DFT results

formula; symmetry; method; result
CuGaZn₄; I4/mcm; DFT-r2SCAN; "3d orbital population per Cu atom (occupied states) 9.8; mean energy of the filled copper 3d states measured from the Fermi level -3.97 eV; 3d orbital population per Zn atom (occupied states) 10; mean energy of the filled zinc 3d states measured from the Fermi level -7.69 eV; 4s orbital population per Ga atom (occupied states) 1.5; mean energy of the filled gallium 4s states measured from the Fermi level -7.14 eV"
C₈H₁₈O₄S₄; C2/c; r2SCAN+rVV10; "2p orbital population per C atom (occupied states) 3.2; occupied C 2p band center relative to the valence band maximum -4.00 eV; 1s orbital population per H atom (occupied states) 0.8; occupied H 1s band center relative to the valence band maximum -5.05 eV; 2p orbital population per O atom (occupied states) 4.8; occupied O 2p band center relative to the valence band maximum -3.12 eV"
Cu₅LaPd₇; Imm2; DFT-r2SCAN; "3d orbital population per Cu atom (occupied states) 9.8; mean energy of the filled copper 3d states measured from the Fermi level -2.55 eV"
RhPtGa4; P4/mmm; DFT-r2SCAN; "4p orbital population per Ga atom (occupied states) 1.9; mean energy of the filled gallium 4p states measured from the Fermi level -3.89 eV"
BiCuMg₃₀O₃₂; P4/mmm; DFT-r2SCAN; "6s orbital population per Bi atom (occupied states) 1.7; occupied Bi 6s band center relative to the valence band maximum -9.92 eV; 6p orbital population per Bi atom (occupied states) 1.4; occupied Bi 6p band center relative to the valence band maximum -7.67 eV; 3d orbital population per Cu atom (occupied states) 9.9; occupied Cu 3d band center relative to the valence band maximum -0.64 eV"
Cu₂La₃Sn₄; C2/m; DFT-r2SCAN; "5d orbital population per La atom (occupied states) 2.1; mean energy of the filled lanthanum 5d states measured from the Fermi level -2.01 eV; 4f orbital population per La atom (occupied states) 0.1; mean energy of the filled lanthanum 4f states measured from the Fermi level -1.63 eV; 3d orbital population per Cu atom (occupied states) 9.7; mean energy of the filled copper 3d states measured from the Fermi level -3.20 eV"
KMnSbSe₃; P2₁/m; r2SCAN+rVV10; "5p orbital population per Sb atom (occupied states) 2.4; 4p orbital population per Se atom (occupied states) 4.8; occupied Se 4p band center relative to the valence band maximum -2.23 eV"
LaNiPdAl5; Imm2; DFT-r2SCAN; "4d orbital population per Pd atom (occupied states) 9.3; mean energy of the filled palladium 4d states measured from the Fermi level -4.50 eV; 3p orbital population per Al atom (occupied states) 2.2; mean energy of the filled aluminum 3p states measured from the Fermi level -3.47 eV"